Compound & Method & Result \\
\hline
Pm3̄m lanthanum tristannide (100) grown on Ibam Ba₂ZnAs₂(010) & r2SCAN+rVV10 & shortest distance across 3.29 Å; interface dipole 1.02 eV \\
I4̄2d silver gallium sulfide (103) grown on Fd3̄m silicon(111), fit 3 & r2SCAN+rVV10 & shortest distance across 2.14 Å \\
Fm3̄m silver(111) grown on P6₃/mmc lanthanum fluoride selenide (0001), fit 2 & r2SCAN+rVV10 & shortest distance across 2.61 Å; interface dipole -0.0165 eV \\
I4/mcm dinickel boride (101) grown on P6₃mc zinc oxide (101̄0) & r2SCAN+rVV10 & shortest distance across 1.36 Å; interface dipole 0.238 eV \\